Simulation summary

[r²SCAN] orthorhombic Li3VO4 in Pmn2_1, orthorhombic: isochoric heat capacity (50 K) = 11.2 J/(mol K), isochoric heat capacity (100 K) = 42.4 J/(mol K), isochoric heat capacity (200 K) = 104.8 J/(mol K), isochoric heat capacity (298 K) = 140.0 J/(mol K), isochoric heat capacity (600 K) = 180.0 J/(mol K), isochoric heat capacity (1000 K) = 192.0 J/(mol K)
[r²SCAN] orthorhombic Ca2ZnO3 in Cmc2_1, orthorhombic: isochoric heat capacity (50 K) = 16.8 J/(mol K), isochoric heat capacity (100 K) = 51.6 J/(mol K), isochoric heat capacity (200 K) = 101.4 J/(mol K), isochoric heat capacity (298 K) = 123.6 J/(mol K), isochoric heat capacity (600 K) = 142.2 J/(mol K), isochoric heat capacity (1000 K) = 147.0 J/(mol K)
[r2SCAN+U] CoFeAlO4 in P4122: isochoric heat capacity (50 K) = 9.8 J/(mol K), isochoric heat capacity (100 K) = 37.8 J/(mol K), isochoric heat capacity (200 K) = 94.5 J/(mol K), isochoric heat capacity (298 K) = 126.7 J/(mol K), isochoric heat capacity (600 K) = 160.3 J/(mol K), isochoric heat capacity (1000 K) = 169.4 J/(mol K)
[r²SCAN] orthorhombic Ca2MnGaS5 in Cmc2_1, orthorhombic: isochoric heat capacity (50 K) = 46.8 J/(mol K), isochoric heat capacity (100 K) = 118.8 J/(mol K), isochoric heat capacity (200 K) = 184.5 J/(mol K), isochoric heat capacity (298 K) = 204.3 J/(mol K), isochoric heat capacity (600 K) = 219.6 J/(mol K), isochoric heat capacity (1000 K) = 222.3 J/(mol K)
[r2SCAN+rVV10] αII-VO(PO4): isochoric heat capacity (50 K) = 11.9 J/(mol K), isochoric heat capacity (100 K) = 39.2 J/(mol K), isochoric heat capacity (200 K) = 84.7 J/(mol K), isochoric heat capacity (298 K) = 111.3 J/(mol K), isochoric heat capacity (600 K) = 149.8 J/(mol K), isochoric heat capacity (1000 K) = 164.5 J/(mol K)
[r2SCAN+rVV10] InSn2Se4 in I-42d: isochoric heat capacity (50 K) = 88.9 J/(mol K), isochoric heat capacity (100 K) = 140.0 J/(mol K), isochoric heat capacity (200 K) = 164.5 J/(mol K), isochoric heat capacity (298 K) = 170.1 J/(mol K), isochoric heat capacity (600 K) = 173.6 J/(mol K), isochoric heat capacity (1000 K) = 174.3 J/(mol K)
[r²SCAN] orthorhombic CoB in Pnma, orthorhombic: isochoric heat capacity (50 K) = 2.2 J/(mol K), isochoric heat capacity (100 K) = 10.8 J/(mol K), isochoric heat capacity (200 K) = 26.2 J/(mol K), isochoric heat capacity (298 K) = 35.4 J/(mol K), isochoric heat capacity (600 K) = 45.2 J/(mol K), isochoric heat capacity (1000 K) = 48.2 J/(mol K) [experimental value: heat capacity 34.6 J/(mol K) (B27, 298 K)]
[r²SCAN] monoclinic MgCd2O3 in Cc, monoclinic: isochoric heat capacity (50 K) = 30.6 J/(mol K), isochoric heat capacity (100 K) = 57.0 J/(mol K), isochoric heat capacity (200 K) = 99.0 J/(mol K), isochoric heat capacity (298 K) = 121.2 J/(mol K), isochoric heat capacity (600 K) = 141.6 J/(mol K), isochoric heat capacity (1000 K) = 146.4 J/(mol K)